Calculated properties

At the HISS level, the neutral tellurium self-interstitial in Sc3Sb2Te (P63/mmc, no. 194) (supercell size: 48 atoms) shows an electronic density of states near the Fermi level (within about 0.4 eV) of 0.297 states/eV per atom.
At the r2SCAN+rVV10 level, C15H10BrFO (P-1, no. 2) shows an electron effective mass of 4.90 m_0.
According to r2SCAN+rVV10, a film of monoclinic molybdenum dioxide (10-1) on disilicon dinitride oxide (100) has a minimum atom–atom distance between film and substrate of 1.67 angstrom.
According to r2SCAN+rVV10, PrCoSi (P4/nmm, no. 129) has a praseodymium phonon band centre of 115 cm-1, a cobalt phonon band centre of 205 cm-1 and a silicon phonon band centre of 310 cm-1.
According to OFR2, Sr2PdPtGe6 (Amm2) (remark: doubtful: it includes the strain energy of another functional's geometry) has an E_form of -0.6 eV per atom.
At the r²SCAN level, CaCeY2N4 (P2/m, no. 10) shows a zz component of the Ca electric-field-gradient tensor in its principal axis system of -0.89 ×10²¹ V/m², a (Vxx − Vyy)/Vzz at the Ca site of 0.74, a size of the Ca NMR quadrupolar coupling CQ of 0.876 MHz, a highest nuclear quadrupole resonance frequency of calcium of 0.177 MHz, a zz component of the Ce electric-field-gradient tensor in its principal axis system of -12.2 ×10²¹ V/m² and a (Vxx − Vyy)/Vzz at the Ce site of 0.03.
At the r²SCAN level, EuPtGe3 (I4mm) shows an imaginary part of the relative permittivity at 633 nm of 19.
At the HSE level, ordered W0.75Mo0.25S2 (0001) (P-6m2, no. 187) (S termination above W, S, S, W, S, S and Mo, from the bulk band edges) shows an E_vac − E_CBM of 4.2 eV.